DFT results

With r2SCAN, we obtain for trigonal Ti₃Mo₂Au₃C₄ (space group #164) a unit cell volume (12 atoms) of 151.2 Å³.